Compound, Space group, System, Method, Lowest optical phonon at the zone centre (negative if imaginary) [cm⁻¹]
YZrF6, Fm-3m, on the lattice of ScZrF6, r²SCAN, -116.7